Computed values

## VAlLa₃S₇ (P6₃), at a temperature of 600 K
r2SCAN results
cutoff frequency for 50% of the phonon heat transport in 100 nm grains: 46 1/cm
cutoff frequency for 90% of the phonon heat transport in 100 nm grains: 138 1/cm